DFT results

DD-RSH-CAM predicts that a missing barium atom (VBa) in BaAg$_{2}$SnSeS$_{3}$ [P1] has an acceptor level (0/-) above E$_{v}$ of 0.04 eV, an acceptor level (0/-) below E$_{c}$ of 1.65 eV, a double acceptor level (-/2-) above E$_{v}$ of 0.17 eV and a double acceptor level (-/2-) below E$_{c}$ of 1.52 eV.
HSE06 predicts that an aluminum-vacancy complex (AlSi–VSi) in Si has a donor level (+/0) above E$_{v}$ of 0.22 eV, a donor level (+/0) below E$_{c}$ of 0.92 eV, an acceptor level (0/-) above E$_{v}$ of 0.41 eV, an acceptor level (0/-) below E$_{c}$ of 0.74 eV, a double acceptor level (-/2-) above E$_{v}$ of 0.87 eV and a double acceptor level (-/2-) below E$_{c}$ of 0.27 eV.
HSE06 gives an oxygen-for-antimony substitution (OSb) in SrMgSbF [P4/nmm] a donor level (+/0) above E$_{v}$ of 1.67 eV and a donor level (+/0) below E$_{c}$ of 0.02 eV.
HSE06 predicts that a magnesium-for-scandium substitution (MgSc) in Sc$_{2}$Se$_{3}$ [Fddd] (16g (0.12, 0.12, 0.38)) has an acceptor level (0/-) above E$_{v}$ of 0.01 eV and an acceptor level (0/-) below E$_{c}$ of 1.44 eV.
r²SCAN+rVV10 with HSE06 band edges gives a rhenium-for-molybdenum substitution (ReMo) in 3R-MoTe$_{2}$ a donor level (+/0) above E$_{v}$ of 0.88 eV and a donor level (+/0) below E$_{c}$ of 0.37 eV.
HSE06 predicts that In vacancy in AgCdInS3 [Cm] (remark: further charges may be stable) has a transition level (+/-) above E$_{v}$ of 0.70 eV and a transition level (+/-) below E$_{c}$ of 0.55 eV.
DD-RSH-CAM gives a missing nitrogen atom (VN) in BaCN$_{2}$ [R$\bar{3}$c] (remark: further charges may be stable; By its imaginary polar vibration the perfect crystal would distort at 0 K, and these numbers are for the undistorted form) a donor level (+/0) above E$_{v}$ of 4.25 eV and a donor level (+/0) below E$_{c}$ of 0.46 eV.
DD-RSH-CAM predicts that a missing sulfur atom (VS) in WMoSe$_{2}$S$_{2}$ [P$\bar{6}$m2] (remark: further charges may be stable) has an acceptor level (0/-) above E$_{v}$ of 1.04 eV and an acceptor level (0/-) below E$_{c}$ of 0.27 eV.
r²SCAN+rVV10 with HSE06 band edges predicts that Se vacancy in TeSe3O [P1] (site 1a at 0.12 0.56 0.36) (remark: further charges may be stable; From another starting structure this defect rearranged the whole cell, so a lower form exists, its energies are upper limits, and its levels may be wrong) has a transition level (2+/0) above E$_{v}$ of 0.23 eV, a transition level (2+/0) below E$_{c}$ of 1.61 eV, a transition level (0/2-) above E$_{v}$ of 0.98 eV and a transition level (0/2-) below E$_{c}$ of 0.86 eV.
r²SCAN with HSE06 band edges gives Ca vacancy in Ca2MgO3 [P-3m1] a double acceptor level (-/2-) above E$_{v}$ of 1.55 eV and a double acceptor level (-/2-) below E$_{c}$ of 4.18 eV.
r²SCAN with HSE06 band edges gives a silicon-for-zirconium substitution (SiZr) in monoclinic ZrO$_{2}$ [P2$_{1}$/c] (remark: further charges may be stable) a transition level (4+/3+) above E$_{v}$ of 0.62 eV, a transition level (4+/3+) below E$_{c}$ of 4.59 eV, a triple donor level (3+/2+) above E$_{v}$ of 0.63 eV, a triple donor level (3+/2+) below E$_{c}$ of 4.58 eV, a transition level (2+/0) above E$_{v}$ of 1.08 eV and a transition level (2+/0) below E$_{c}$ of 4.12 eV.
HSE06 predicts that interstitial nitrogen (N$_{i}$) in alpha-SrCN$_{2}$ has a triple acceptor level (2-/3-) above E$_{v}$ of 4.22 eV and a triple acceptor level (2-/3-) below E$_{c}$ of 0.62 eV.
HSE06 predicts that a zirconium-for-scandium substitution (ZrSc) in ordered Sc$_{0.125}$Ga$_{0.875}$N [Cm] has a donor level (+/0) above E$_{v}$ of 3.36 eV and a donor level (+/0) below E$_{c}$ of 0.03 eV.
HSE06 gives a missing praseodymium atom (VPr) in LiPrO$_{2}$ [P2$_{1}$/c] (remark: further charges may be stable; 4f levels left out) a transition level (+/-) above E$_{v}$ of 0.98 eV, a transition level (+/-) below E$_{c}$ of 3.98 eV, a transition level (-/3-) above E$_{v}$ of 1.18 eV and a transition level (-/3-) below E$_{c}$ of 3.77 eV.
r²SCAN with HSE06 band edges predicts that a nitrogen-for-selenium substitution (NSe) in CuMg$_{2}$AlSe$_{4}$ [I$\bar{4}$2m] (remark: further charges may be stable) has an acceptor level (0/-) above E$_{v}$ of 0.74 eV and an acceptor level (0/-) below E$_{c}$ of 1.97 eV.
r²SCAN with HSE06 band edges predicts that a missing oxygen atom (VO) in orthorhombic CaZrO$_{3}$ (Wyckoff 4c, x = 0.46, y = 0.25, z = 0.61) (remark: further charges may be stable) has a double donor level (2+/+) above E$_{v}$ of 3.69 eV, a double donor level (2+/+) below E$_{c}$ of 1.95 eV, a donor level (+/0) above E$_{v}$ of 4.61 eV and a donor level (+/0) below E$_{c}$ of 1.03 eV.